Calculated properties

## cubic CaFe3C (space group Pm-3m)
r2SCAN results
unit cell volume: 67.00 Å³
number of formula units Z: 1